Calculated properties

Within r2SCAN meta-GGA, TiNiRhGa in I-4m2, no. 119 is found to have a bare conduction-electron plasma energy Ep of 2.09 eV, a minimum unscreened plasma energy over polarizations of 1.64 eV, an energy of the lowest plasmon mode of 15.31 eV, a solar absorptance αs (opaque) of 45 %, a T_lum (film thickness 10 nm) of 15 % and a hyperbolic bandwidth of 0.00 eV.
NiRhPdGa in F-43m, no. 216 was studied in r2SCAN meta-GGA, where its bare conduction-electron plasma energy Ep equals 4.37 eV, its energy of the lowest plasmon mode equals 16.66 eV, its solar absorptance αs (opaque) equals 41 %, its T_lum (film thickness 10 nm) equals 18 % and its mean imaginary dielectric constant ε₂ due to interband transitions at wavelengths of 800 to 2500 nm equals 29.
Within r2SCAN meta-GGA, MnNi3 in Pmmm, no. 47 is found to have a bare conduction-electron plasma energy Ep of 5.86 eV, a minimum unscreened plasma energy over polarizations of 5.50 eV, a plasmonic FOM (−Re ε/Im ε) at 633 nm of 0.17, a solar absorptance αs (opaque) of 36 %, a T_lum (film thickness 10 nm) of 20 % and a hyperbolic bandwidth of 0.00 eV.
Within r2SCAN meta-GGA, Sc2AgZn3 in Fmmm, no. 69 is found to have a bare conduction-electron plasma energy Ep of 4.78 eV, a minimum unscreened plasma energy over polarizations of 3.92 eV, an energy of the lowest plasmon mode of 6.83 eV, a plasmonic FOM (−Re ε/Im ε) at 633 nm of 0.67, a solar absorptance αs (opaque) of 38 % and a T_lum (film thickness 10 nm) of 39 %.
Within r2SCAN meta-GGA, Zr4PdAs in P4/mcc, no. 124 is found to have a bare conduction-electron plasma energy Ep of 2.87 eV, a minimum unscreened plasma energy over polarizations of 2.60 eV, an energy of the lowest plasmon mode of 16.03 eV, a plasmonic FOM (−Re ε/Im ε) at 633 nm of 0.06, a solar absorptance αs (opaque) of 40 % and a T_lum (film thickness 10 nm) of 23 %.
Zr4PTe5 in C2/m, no. 12 was studied in r²SCAN+rVV10, where its bare conduction-electron plasma energy Ep equals 2.26 eV, its minimum unscreened plasma energy over polarizations equals 1.05 eV, its energy of the lowest plasmon mode equals 18.12 eV, its solar absorptance αs (opaque) equals 55 %, its T_lum (film thickness 10 nm) equals 34 % and its hyperbolic bandwidth equals 0.32 eV.
Within r2SCAN meta-GGA, Ca2LaZn4 in Immm, no. 71 is found to have a bare conduction-electron plasma energy Ep of 3.64 eV, a minimum unscreened plasma energy over polarizations of 2.61 eV, an energy of the lowest plasmon mode of 11.48 eV, a plasmonic FOM (−Re ε/Im ε) at 633 nm of 1.2, a solar absorptance αs (opaque) of 30 % and a T_lum (film thickness 10 nm) of 40 %.
Within r2SCAN meta-GGA, La2RhSi in Amm2, no. 38 is found to have a bare conduction-electron plasma energy Ep of 2.96 eV, a minimum unscreened plasma energy over polarizations of 2.14 eV, an energy of the lowest plasmon mode of 12.53 eV, a solar absorptance αs (opaque) of 44 %, a T_lum (film thickness 10 nm) of 23 % and a hyperbolic bandwidth of 0.00 eV.
LaYS2 in P4/mmm, no. 123 was studied in r2SCAN meta-GGA, where its bare conduction-electron plasma energy Ep equals 6.08 eV, its energy of the lowest plasmon mode equals 2.90 eV, its photon-energy span of the clear window above the plasmon equals 0.00 eV, its plasmonic FOM (−Re ε/Im ε) at 633 nm equals 1.9, its solar absorptance αs (opaque) equals 31 % and its T_lum (film thickness 10 nm) equals 75 %.
Mn4GaSiC2 in P-6m2, no. 187 was studied in r2SCAN meta-GGA, where its bare conduction-electron plasma energy Ep equals 2.82 eV, its minimum unscreened plasma energy over polarizations equals 2.22 eV, its energy of the lowest plasmon mode equals 13.93 eV, its solar absorptance αs (opaque) equals 46 %, its T_lum (film thickness 10 nm) equals 18 % and its hyperbolic bandwidth equals 0.00 eV.
Nb4SnC2As in P-6m2, no. 187 was studied in r2SCAN meta-GGA, where its bare conduction-electron plasma energy Ep equals 4.76 eV, its minimum unscreened plasma energy over polarizations equals 3.45 eV, its energy of the lowest plasmon mode equals 20.62 eV, its solar absorptance αs (opaque) equals 42 %, its T_lum (film thickness 10 nm) equals 23 % and its hyperbolic bandwidth equals 0.00 eV.
ScO in P63/mmc was studied in r2SCAN meta-GGA, where its bare conduction-electron plasma energy Ep equals 4.47 eV, its minimum unscreened plasma energy over polarizations equals 2.94 eV, its energy of the lowest plasmon mode equals 2.99 eV, its onset of interband transitions equals 3.34 eV, its photon-energy span of the clear window above the plasmon equals 0.35 eV and its solar absorptance αs (opaque) equals 47 %.